Calculated properties

LiFeSi$_2$O$_6$ clinopyroxene (space group P2$_1$/c) (600 K) was studied in r2SCAN+U, where its frequency at which the normalised accumulated lattice thermal conductivity reaches 50% equals 87 1/cm and its frequency at which the normalised accumulated lattice thermal conductivity reaches 90% equals 665 1/cm. BaCaSi (space group P4/nmm) (at 600 K) was studied in r2SCAN, where its frequency at which the normalised accumulated lattice thermal conductivity reaches 50% equals 60 1/cm and its frequency at which the normalised accumulated lattice thermal conductivity reaches 90% equals 175 1/cm. trigonal Fe$_3$B$_7$O$_{13}$Cl boracite (300 K) was studied in r2SCAN+U, where its frequency at which the normalised accumulated lattice thermal conductivity reaches 50% equals 71 1/cm and its frequency at which the normalised accumulated lattice thermal conductivity reaches 90% equals 221 1/cm. Within r2SCAN, olivine-type NaTbGeO$_4$ (600 K) is found to have a frequency at which the normalised accumulated lattice thermal conductivity reaches 50% of 53 1/cm and a frequency at which the normalised accumulated lattice thermal conductivity reaches 90% of 156 1/cm. Within r2SCAN, K$_2$B$_{12}$H$_{12}$ (space group Fm$\bar{3}$) (600 K) is found to have a frequency at which the normalised accumulated lattice thermal conductivity reaches 90% of 97 1/cm. Within r2SCAN+U, TiNb$_3$O$_6$ (space group R$\bar{3}$) (600 K) is found to have a frequency at which the normalised accumulated lattice thermal conductivity reaches 50% of 64 1/cm and a frequency at which the normalised accumulated lattice thermal conductivity reaches 90% of 128 1/cm. Within r2SCAN, CaCu$_3$Ga$_2$Ta$_2$O$_{12}$ (space group Pn$\bar{3}$) (600 K) is found to have a frequency at which the normalised accumulated lattice thermal conductivity reaches 50% of 63 1/cm and a frequency at which the normalised accumulated lattice thermal conductivity reaches 90% of 172 1/cm. GeS (space group P3m1) (at 600 K) was studied in r2SCAN+rVV10, where its frequency at which the normalised accumulated lattice thermal conductivity reaches 50% equals 63 1/cm and its frequency at which the normalised accumulated lattice thermal conductivity reaches 90% equals 109 1/cm. Within r2SCAN+U, BaMn(AsO$_4$)$_2$ (space group C2/m) (300 K) is found to have a frequency at which the normalised accumulated lattice thermal conductivity reaches 50% of 98 1/cm and a frequency at which the normalised accumulated lattice thermal conductivity reaches 90% of 358 1/cm. rocksalt BaSe (300 K) was studied in r2SCAN+rVV10, where its frequency at which the normalised accumulated lattice thermal conductivity reaches 50% equals 62 1/cm and its frequency at which the normalised accumulated lattice thermal conductivity reaches 90% equals 95 1/cm. LuBiO$_3$ (space group Pnma) (600 K) was studied in r2SCAN, where its frequency at which the normalised accumulated lattice thermal conductivity reaches 50% equals 47 1/cm and its frequency at which the normalised accumulated lattice thermal conductivity reaches 90% equals 151 1/cm. Within r2SCAN+rVV10, tetragonal CsAuCl$_3$ perovskite (300 K) is found to have a frequency at which the normalised accumulated lattice thermal conductivity reaches 50% of 31 1/cm and a frequency at which the normalised accumulated lattice thermal conductivity reaches 90% of 90 1/cm.